Task: estimate the derived from r²SCAN and from AFQMC on cohesion (with the RPA's size correction) result for LiYO₂ in P4/nmm.
Answer: AFQMC cohesive energy density 0.479 eV/Å³